Simulation summary

CuFeCrTe4 [P4122] by DFT (r2SCAN) => distance between the nearest copper and tellurium atoms 2.55 Å, distance between the nearest iron and tellurium atoms 2.67 Å, distance between the nearest chromium and tellurium atoms 2.72 Å
AgAl3O5 (silver aluminum oxide) [P-62m] by DFT (r2SCAN) => ρ 4.86 g/cc, E_hull (compound itself excluded from the hull) 81 meV per atom, cohesive energy Ec 5.82 eV atom⁻¹
(VO)2P2O7 [Pbcn], at 600 K by r2SCAN+U => lattice contribution to the thermal conductivity 3.7 W m⁻¹ K⁻¹, κ_lat without phonon-isotope scattering 3.8 W m⁻¹ K⁻¹, κL at 100 nm grain size 3.0 W m⁻¹ K⁻¹, thermal diffusivity of the lattice 1.2 mm²/s, isochoric heat capacity Cv 3.10 MJ/(m³ K), heat-capacity-weighted anharmonic linewidth (% of frequency) 3.9
Mg3RuPd2Ge3 (magnesium ruthenium palladium germanide) [P-62m] by PET-OMAD-S (machine-learned potential) => volume per atom 15.8 Å³ per atom
melt-quenched amorphous 65.5ZrO2–15.8Y2O3–13.3MgO–5.5Nb2O5 (mol%) by r2SCAN+rVV10 (remark: a learned potential made the glass) => mass density 5.268 g/cc, tensile modulus 134.998 GPa, ⟨CN_cation⟩ 6.408, mean bond length ⟨d⟩ 2.166 Å, formation energy E_f -3.598 eV atom⁻¹
Cs3RbK2As2 (cesium rubidium potassium arsenide) [P3m1], on the lattice of Cs3RbK2Sb2 by PBEsol+D3(BJ) => density of states within about 0.2 eV of the Fermi energy 0.914 states/eV per atom
K2EuWO4(PO4) [Ibca] by hybrid DFT (HSE06) => calculated electronic band gap 3.54 eV
rhombohedral NaRhO2 (0001) grown on trigonal SiO2 (10-10) by r2SCAN+rVV10 => separation work 0.527 J/m², minimum atom–atom distance between film and substrate 1.66 Å, dipole potential step across the interface -2.88 eV